Computed values

r²SCAN run on AgAu3 (P63/mmc, hexagonal) finished: avg. Bader charge (Ag) = 0.30 e, avg. Bader charge (Au) = -0.10 e